crystal  space group  functional  remark  net magnetic moment per formula unit [μB]
Pt4Ga3Ge4  P63mc  LDA  -  0.00
Y4SnBi2  I-42d  r2SCAN+rVV10  -  2.00
Ga4Pt3Cs  P4/mmm  r²SCAN  -  0.00
RbNa2Nb3O9  Cm  r2SCAN+rVV10  -  0.00
Cr(OH)Cl2·H2O  I41  r2SCAN+U  -  3.00
Ni5Pt3  P4/mmm  HSE06  -  5.68
Ag2CuTaTe4  P-42m  r²SCAN  -  0.00
NiCsI3  P63/mmc  r2SCAN+rVV10  not the ground state  2.0
SnIn3Au4  Pmm2  r²SCAN  -  0.00
Sn2Pd  I4/mcm  r²SCAN  -  0.00
Cu3Au-type Pt3Cr  -  LDA  -  2.57
Al2BeSiP4  I-4  HSE06  -  0.00
Ni4MgO8  R3m  r2SCAN+U  -  0.00
TaRuBa2O6  P4/mmm  PBEsol  another spin order may be lower  1.06
Zr3C  R3  r²SCAN  -  0.00
RuLi2Br6  R-3  PBEsol+SOC  another spin order may be lower  1.96